Simulation summary

Calculations on NiSiAsP$_{2}$ (space group Cm, monoclinic) with r2SCAN yield a C$_{11}$ of 259 GPa, a C$_{12}$ of 47.5 GPa, a C$_{13}$ of 81.1 GPa, a C$_{22}$ of 211 GPa, a C$_{23}$ of 61.1 GPa and a C$_{33}$ of 186 GPa. Calculations on Heusler AlVFe$_{2}$ with r2SCAN yield a C$_{11}$ of 459 GPa, a C$_{12}$ of 129 GPa and a C$_{44}$ of 163 GPa. Calculations on the yttrium silver zirconium telluride Y$_{3}$Ag$_{3}$ZrTe$_{8}$ (space group R$\bar{3}$m, rhombohedral) with r²SCAN+rVV10 yield a C$_{11}$ of 83.4 GPa, a C$_{12}$ of 30.0 GPa, a C$_{13}$ of 34.1 GPa, a C$_{33}$ of 64.8 GPa, a C$_{44}$ of 9.6 GPa and a C$_{14}$ of -3.3 GPa. Calculations on PtGeS$_{4}$ (space group C2/m, monoclinic) with r²SCAN+rVV10 yield a C$_{46}$ of -8.5 GPa. With r²SCAN+rVV10, we obtain for TlBiO2 (space group C2/c) a C$_{11}$ of 52.5 GPa, a C$_{12}$ of 16.0 GPa, a C$_{13}$ of 47.7 GPa, a C$_{22}$ of 21.7 GPa, a C$_{23}$ of 15.9 GPa and a C$_{33}$ of 61.7 GPa. Calculations on the platinum germanide Pt$_{3}$Ge$_{2}$ (space group Pnma, orthorhombic) with r2SCAN yield a C$_{11}$ of 264 GPa, a C$_{12}$ of 182 GPa, a C$_{13}$ of 135 GPa, a C$_{22}$ of 314 GPa, a C$_{23}$ of 148 GPa and a C$_{33}$ of 213 GPa. With r2SCAN, we obtain for the Y-Co-Ga compound Y$_{3}$Co$_{4}$Ga$_{2}$ (space group C2/m, monoclinic) a C$_{11}$ of 131 GPa, a C$_{12}$ of 45.6 GPa, a C$_{13}$ of 61.8 GPa, a C$_{22}$ of 179 GPa, a C$_{23}$ of 78.6 GPa and a C$_{33}$ of 159 GPa. Calculations on the Sr-Ir-Cu compound Sr$_{6}$IrCu (space group C2/m, monoclinic) with r²SCAN+rVV10 yield a C$_{11}$ of 37.2 GPa, a C$_{12}$ of 8.1 GPa, a C$_{13}$ of 12.1 GPa, a C$_{22}$ of 24.9 GPa, a C$_{23}$ of 8.8 GPa and a C$_{33}$ of 33.9 GPa. Calculations on the Sc-Co-Zn compound ScCo$_{3}$Zn$_{9}$ (space group C2/m, monoclinic) with r2SCAN yield a C$_{44}$ of 92.3 GPa, a C$_{55}$ of 51.9 GPa, a C$_{66}$ of 46.4 GPa, a C$_{15}$ of -4.0 GPa, a C$_{25}$ of -4.3 GPa and a C$_{35}$ of 4.4 GPa. With r2SCAN, we obtain for the zirconium telluride Zr$_{2}$Te (space group Pnma, orthorhombic) a C$_{44}$ of 64.2 GPa, a C$_{55}$ of 51.5 GPa and a C$_{66}$ of 72.3 GPa. With r2SCAN, we obtain for ordered CuGaSe$_{1.5}$S$_{0.5}$ (space group C2, monoclinic) a C$_{46}$ of -0.4 GPa. With r2SCAN, we obtain for the Sc-Zr compound Sc$_{4}$Zr$_{5}$ (space group I4/mmm, tetragonal) a C$_{11}$ of 125 GPa, a C$_{12}$ of 29.5 GPa, a C$_{13}$ of 57.3 GPa, a C$_{33}$ of 95.4 GPa, a C$_{44}$ of 48.5 GPa and a C$_{66}$ of 16.6 GPa. Calculations on AgTiO$_{5}$P (space group C2/c, monoclinic) with r2SCAN yield a C$_{11}$ of 145 GPa, a C$_{12}$ of 97.4 GPa, a C$_{13}$ of 62.9 GPa, a C$_{22}$ of 275 GPa, a C$_{23}$ of 102 GPa and a C$_{33}$ of 224 GPa. With r²SCAN+U, we obtain for K2CoF4 (space group C2/m) a C$_{46}$ of 0.0 GPa. Calculations on MgMn$_{2}$P$_{2}$O$_{8}$F$_{2}$ (space group P$\bar{1}$, triclinic) with r²SCAN+U yield a C$_{45}$ of -3.1 GPa, a C$_{46}$ of -10.9 GPa and a C$_{56}$ of 2.0 GPa. With r2SCAN, we obtain for the chromium manganese boride CrMnB (space group C2/m, monoclinic) a C$_{46}$ of -17.8 GPa. Calculations on C$_{9}$H$_{6}$Cu$_{3}$O$_{9}$ (space group P2$_{1}$/m, monoclinic) with r²SCAN+rVV10 yield a C$_{46}$ of 14.7 GPa. With r2SCAN, we obtain for the Y-Co-Zn compound Y$_{2}$CoZn$_{3}$ (space group Cm, monoclinic) a C$_{11}$ of 95.7 GPa, a C$_{12}$ of 49.8 GPa, a C$_{13}$ of 48.2 GPa, a C$_{22}$ of 135 GPa, a C$_{23}$ of 58.2 GPa and a C$_{33}$ of 107 GPa. Calculations on Mn$_{2}$Ba$_{2}$P$_{2}$N (space group C2/m, monoclinic) with r2SCAN yield a C$_{46}$ of 4.0 GPa. With r2SCAN, we obtain for the Sc-Ta-Ir compound Sc$_{2}$TaIr$_{9}$ (space group P4/mmm, tetragonal) a C$_{11}$ of 422 GPa, a C$_{12}$ of 225 GPa, a C$_{13}$ of 221 GPa, a C$_{33}$ of 411 GPa, a C$_{44}$ of 204 GPa and a C$_{66}$ of 214 GPa. With r2SCAN, we obtain for Lu3TaO7 (space group P-1) a C$_{44}$ of 84.2 GPa, a C$_{55}$ of 93.9 GPa, a C$_{66}$ of 97.6 GPa, a C$_{14}$ of 5.8 GPa, a C$_{15}$ of -4.2 GPa and a C$_{16}$ of 1.7 GPa. Calculations on C12H18MnO14S2 (space group P-1) with r²SCAN+U+rVV10 yield a C$_{11}$ of 43.9 GPa, a C$_{12}$ of 16.4 GPa, a C$_{13}$ of 26.7 GPa, a C$_{22}$ of 18.2 GPa, a C$_{23}$ of 14.8 GPa and a C$_{33}$ of 61.6 GPa. Calculations on the lithium tantalum oxide Li$_{8}$TaO$_{6}$ (space group P$\bar{1}$, triclinic) with r2SCAN yield a C$_{24}$ of -1.7 GPa, a C$_{25}$ of -19.4 GPa, a C$_{26}$ of -4.6 GPa, a C$_{34}$ of 2.6 GPa, a C$_{35}$ of -12.2 GPa and a C$_{36}$ of 3.4 GPa. Calculations on the niobium sulfide Nb$_{7}$S$_{12}$ (space group C2/m, monoclinic) with r²SCAN+rVV10 yield a C$_{11}$ of 195 GPa, a C$_{12}$ of 50.2 GPa, a C$_{13}$ of 19.0 GPa, a C$_{22}$ of 195 GPa, a C$_{23}$ of 18.9 GPa and a C$_{33}$ of 85.5 GPa. Calculations on Pt3Te2 (space group C2/c) with r2SCAN yield a C$_{44}$ of 36.2 GPa, a C$_{55}$ of 51.5 GPa, a C$_{66}$ of 56.3 GPa, a C$_{15}$ of 11.4 GPa, a C$_{25}$ of -3.7 GPa and a C$_{35}$ of 17.2 GPa. With r2SCAN, we obtain for IrSbS (space group P21/c) a C$_{44}$ of 80.2 GPa, a C$_{55}$ of 66.5 GPa, a C$_{66}$ of 93.7 GPa, a C$_{15}$ of 20.9 GPa, a C$_{25}$ of -8.6 GPa and a C$_{35}$ of 1.7 GPa. Calculations on Mg8RhIn2 (space group Immm) with r2SCAN yield a C$_{44}$ of 27.5 GPa, a C$_{55}$ of 17.9 GPa and a C$_{66}$ of 44.5 GPa. With r2SCAN, we obtain for the Sr-Cu-Ag compound Sr$_{3}$CuAg (space group C2/m, monoclinic) a C$_{46}$ of -0.1 GPa. With r²SCAN+U, we obtain for Y2MnCrO6 (space group P21/c) a C$_{11}$ of 298 GPa, a C$_{12}$ of 133 GPa, a C$_{13}$ of 153 GPa, a C$_{22}$ of 298 GPa, a C$_{23}$ of 137 GPa and a C$_{33}$ of 292 GPa. With r²SCAN+rVV10, we obtain for AuAsTe (space group Cm) a C$_{46}$ of -1.8 GPa. With r2SCAN, we obtain for the scandium tantalum oxide ScTaO$_{4}$ (space group P2$_{1}$/c, monoclinic) a C$_{11}$ of 309 GPa, a C$_{12}$ of 168 GPa, a C$_{13}$ of 145 GPa, a C$_{22}$ of 277 GPa, a C$_{23}$ of 161 GPa and a C$_{33}$ of 402 GPa. Calculations on C$_{14}$H$_{26}$CdN$_{2}$O$_{12}$ (space group P$\bar{1}$, triclinic) with r²SCAN+rVV10 yield a C$_{45}$ of 7.3 GPa, a C$_{46}$ of -5.3 GPa and a C$_{56}$ of -2.2 GPa.